First-principles data

Co2Ir in Immm
functional: r²SCAN
unscreened plasma energy of free electrons: 6.48 eV
least unscreened plasma energy over polarisations: 6.05 eV
lowest plasmon: 20.40 eV
plasmonic quality −ε1/ε2 at 633 nm: 0.30
sunlight absorbed by an opaque piece: 31 %
daylight through a 10 nm film: 16 %

Ag2Au8Ge in P4/mmm
functional: r²SCAN
unscreened plasma energy of free electrons: 7.25 eV
least unscreened plasma energy over polarisations: 7.03 eV
plasmonic quality −ε1/ε2 at 633 nm: 2.5
sunlight absorbed by an opaque piece: 21 %
daylight through a 10 nm film: 47 %
width of hyperbolic range: 0.00 eV

NiSbTe3 in C2/m
functional: r2SCAN+rVV10
unscreened plasma energy of free electrons: 2.75 eV
least unscreened plasma energy over polarisations: 2.15 eV
lowest plasmon: 17.17 eV
sunlight absorbed by an opaque piece: 41 %
daylight through a 10 nm film: 20 %
width of hyperbolic range: 0.00 eV

La3Ge5 in P-62c
functional: r²SCAN
unscreened plasma energy of free electrons: 2.49 eV
least unscreened plasma energy over polarisations: 1.26 eV
lowest plasmon: 13.77 eV
sunlight absorbed by an opaque piece: 47 %
daylight through a 10 nm film: 23 %
width of hyperbolic range: 0.00 eV

Rh4AuZnGa2 in P4/mmm
functional: r²SCAN
unscreened plasma energy of free electrons: 4.81 eV
lowest plasmon: 18.31 eV
plasmonic quality −ε1/ε2 at 633 nm: 0.01
sunlight absorbed by an opaque piece: 41 %
daylight through a 10 nm film: 23 %
width of hyperbolic range: 0.00 eV

YPd7P2 in I4/mmm
functional: r²SCAN
unscreened plasma energy of free electrons: 4.04 eV
least unscreened plasma energy over polarisations: 3.32 eV
sunlight absorbed by an opaque piece: 47 %
daylight through a 10 nm film: 22 %
width of hyperbolic range: 0.00 eV
mean interband ε2 from 800 to 2500 nm: 18

Hf3ZrRh2 in P4/mmm
functional: r²SCAN
unscreened plasma energy of free electrons: 4.20 eV
least unscreened plasma energy over polarisations: 3.05 eV
lowest plasmon: 13.08 eV
plasmonic quality −ε1/ε2 at 633 nm: 0.36
sunlight absorbed by an opaque piece: 38 %
daylight through a 10 nm film: 26 %

SrMgAgZn in R3m
functional: r²SCAN
unscreened plasma energy of free electrons: 5.54 eV
least unscreened plasma energy over polarisations: 4.34 eV
lowest plasmon: 9.01 eV
plasmonic quality −ε1/ε2 at 633 nm: 1.3
sunlight absorbed by an opaque piece: 30 %
daylight through a 10 nm film: 51 %

Hf3TiCu2 in P4mm
functional: r²SCAN
unscreened plasma energy of free electrons: 3.25 eV
least unscreened plasma energy over polarisations: 2.55 eV
lowest plasmon: 15.31 eV
sunlight absorbed by an opaque piece: 42 %
daylight through a 10 nm film: 20 %
width of hyperbolic range: 0.00 eV

Ru2ZrAl in P4/mmm
functional: r²SCAN
unscreened plasma energy of free electrons: 5.31 eV
least unscreened plasma energy over polarisations: 4.81 eV
lowest plasmon: 15.81 eV
sunlight absorbed by an opaque piece: 49 %
daylight through a 10 nm film: 27 %
width of hyperbolic range: 0.00 eV

BaSrNiO4 in I4mm
functional: r2SCAN+U
unscreened plasma energy of free electrons: 2.06 eV
least unscreened plasma energy over polarisations: 1.24 eV
sunlight absorbed by an opaque piece: 71 %
daylight through a 10 nm film: 67 %
width of hyperbolic range: 0.06 eV
mean interband ε2 from 800 to 2500 nm: 5.4

NiIrSe4 in C2/m
functional: r2SCAN+rVV10
unscreened plasma energy of free electrons: 3.46 eV
least unscreened plasma energy over polarisations: 2.72 eV
lowest plasmon: 21.65 eV
plasmonic quality −ε1/ε2 at 633 nm: 0.17
sunlight absorbed by an opaque piece: 46 %
daylight through a 10 nm film: 34 %

Mg6AuSn in P4/mmm
functional: r²SCAN
unscreened plasma energy of free electrons: 6.54 eV
least unscreened plasma energy over polarisations: 6.43 eV
lowest plasmon: 11.57 eV
plasmonic quality −ε1/ε2 at 633 nm: 0.92
sunlight absorbed by an opaque piece: 24 %
daylight through a 10 nm film: 17 %

Zr3Zn4 in I4/mmm
functional: r²SCAN
unscreened plasma energy of free electrons: 4.32 eV
least unscreened plasma energy over polarisations: 2.65 eV
lowest plasmon: 15.38 eV
plasmonic quality −ε1/ε2 at 633 nm: 0.00
sunlight absorbed by an opaque piece: 40 %
daylight through a 10 nm film: 23 %

Sr4Pt3Cu in Pmm2
functional: r²SCAN
unscreened plasma energy of free electrons: 3.21 eV
least unscreened plasma energy over polarisations: 2.50 eV
lowest plasmon: 6.73 eV
sunlight absorbed by an opaque piece: 55 %
daylight through a 10 nm film: 37 %
width of hyperbolic range: 0.00 eV

Pt2Ge in Pnma
functional: r²SCAN
unscreened plasma energy of free electrons: 4.57 eV
least unscreened plasma energy over polarisations: 4.30 eV
lowest plasmon: 15.81 eV
sunlight absorbed by an opaque piece: 44 %
daylight through a 10 nm film: 19 %
width of hyperbolic range: 0.00 eV